r2SCAN+rVV10 and r2SCAN run on MgCdSn2As4 [I-4] finished: average ion-clamped dielectric constant = 11.48
r2SCAN with HSE06 band edges run on WSb2O6 [#2], Nb_{W}, Wyckoff 2i, at 0.27 0.77 -0.0 in direct coordinates (remark: further charges may be stable) finished: (0/−) acceptor level above the valence band = 0.56 eV, (0/−) acceptor level below the conduction band = 1.88 eV
r2SCAN run on intermetallic CaLaAu2 [#11] finished: electric field gradient Vzz at Ca = -1.45 ×10²¹ V/m², EFG asymmetry parameter η at the Ca site = 0.89, unsigned quadrupole coupling constant (QCC) of Ca = 1.43 MHz, highest NQR transition frequency for Ca = 0.281 MHz, electric field gradient Vzz at La = 6.74 ×10²¹ V/m², EFG asymmetry parameter η at the La site = 0.31
r2SCAN run on ordered CaPt2Sn0.5Si1.5 [#115] finished: ⟨V_Bader⟩(Ca) = 13.2 Å3, ⟨V_Bader⟩(Pt) = 24.9 Å3, ⟨V_Bader⟩(Sn) = 18.2 Å3, ⟨V_Bader⟩(Si) = 13.5 Å3
PBEsol + SOC run on iridium aluminum germanide IrAl4Ge [#141] finished: λ = 0.33, Σλ_ν/λ for the three lowest phonon branches (ν = 1–3) = 20 %, SC transition temperature (Tc) = 0.00 K, superconducting critical temperature Tc (anisotropic calculation) = 0.00 K, renormalized Sommerfeld coefficient γ0(1 + λep) = 4.8 mJ/(K² mol of formula units), spin-summed density of states at the Fermi energy = 0.26 per eV per atom
r2SCAN run on nickel palladium hydride Ni2Pd3H [#139] finished: maximum local magnetic moment = 0.87 μ_B, saturation magnetisation μ_0M_s = 0.40 T, magnitude of the spin polarisation of the Fermi-level density of states = 79 %, energy of the lowest non-ferromagnetic order relative to the ferromagnetic state = 15 meV per magnetic atom
r2SCAN run on potassium bismuth copper sulfide KBi2CuS4 [#36] finished: modulus of elasticity in shear = 20.2 GPa, E = 49.4 GPa, Poisson ratio = 0.23, density = 5.41 g cm⁻³, K = 27.8 GPa, AU = 0.73
r2SCAN with HSE06 band edges run on Cs2LiAl3F12 [R-3m], Mg on Li's site finished: no. of unpaired electrons for defect charge +1 = 0.00, no. of unpaired electrons for defect charge 0 = 1, no. of unpaired electrons for defect charge -1 = 0.00
r2SCAN+rVV10 run on silver beryllium chloride AgBeCl3 [#14] finished: hole mass along the b-axis = 10 mₑ, hole effective mass at 8° from the a axis = 11 mₑ, hole effective mass at 8° from the normal to the ab plane = 14 mₑ
r2SCAN+rVV10 run on yttrium indium gallium sulfide YIn2GaS6 [#15] finished: Ga 4p orbital occupancy per atom = 1.7, S 3p orbital occupancy per atom = 4.7, occupied S 3p band center relative to the valence band maximum = -2.13 eV
r2SCAN run on hafnium zinc phosphide HfZnP2 [#156], v_{Zn}× finished: net magnetic moment of the vacancy supercell relative to the pristine supercell = 0.00 μ_B
r2SCAN run on intermetallic Ti3WCo2 [#123] finished: calculated electronic band gap = 0.00 eV
HSE06 run on intermetallic Hf2TaIn [#123] finished: calculated electronic band gap = 0.00 eV
r2SCAN run on intermetallic Y2Pt2Al [#71] finished: calculated band-gap energy (incl. SOC) = 0.00 eV
r2SCAN run on intermetallic La5AuIn4 [#123] finished: In 5s orbital occupancy per atom = 1.2, occupied In 5s band centre relative to EF = -5.29 eV, In 5p orbital occupancy per atom = 2.0, occupied In 5p band centre relative to EF = -1.41 eV
r2SCAN+rVV10 run on rubidium potassium telluride RbKTe5 [#8] finished: average volume per atom = 37.7 Å³ per atom
r2SCAN run on Sr2Cu2ZnAl [Ibam] finished: nearest-neighbour Cu–Al distance = 2.50 Å, nearest-neighbour Cu–Zn distance = 2.54 Å, nearest-neighbour Sr–Cu distance = 3.24 Å
r2SCAN+rVV10 run on strontium zinc antimonide Sr3Zn2Sb4 [#12] finished: CIE L* = 71, a* = -2, b* value = -3, C* (CIELAB color) = 4
r2SCAN run on KAu(NO3)4 [#14] finished: elastic tensor component C46 = -2.3 GPa
r2SCAN+rVV10 run on K3H2I3 [C2/m] finished: dNN(H–H) = 0.75 Å, nearest-neighbour K–H distance = 2.81 Å, nearest-neighbour H–I distance = 3.08 Å, nearest-neighbour K–I distance = 3.47 Å
r2SCAN + SOC run on defect chalcopyrite HgGa2Te4, electrons in the conduction band (remark: The undoped crystal's own electrons and holes change the coefficient by 10 μV/K or more up to 10¹⁸ per cm³ at 900 K, and the second set's often at heavier doping and lower temperature too. Those values hang on the gap, and on giving electrons and holes the same relaxation time. r2SCAN usually makes a gap too narrow. HSE06 gives these bands a gap of 1.25 eV) finished: absolute Seebeck coefficient S(T = 600 K) at doping level N = 1e+18 cm⁻³ = -498 uV/K, absolute Seebeck coefficient S(T = 600 K) at doping level N = 1e+19 cm⁻³ = -304 uV/K, absolute Seebeck coefficient S(T = 600 K) at doping level N = 1e+20 cm⁻³ = -139 uV/K, absolute Seebeck coefficient S(T = 600 K) at doping level N = 1e+21 cm⁻³ = -52 uV/K
r2SCAN+rVV10 with HSE06 band edges run on orthorhombic Si2CN4(100)/antiperovskite Na3OCl(100) heterojunction finished: valence band offset (Si2CN4 relative to Na3OCl) = -0.273 eV, conduction band offset (Si2CN4 relative to Na3OCl) = 1.83 eV
r2SCAN+rVV10 run on ordered MoTe0.5Se1.5 [#156] finished: Se 4p orbital occupancy per atom = 4.2, occupied Se 4p band center relative to the valence band maximum = -3.59 eV
r2SCAN+D3(BJ) run on cesium rubidium gold chloride CsRbAuCl [#160], (11-20) facet, 9.6 Å thick film finished: surface EA = 1.45 eV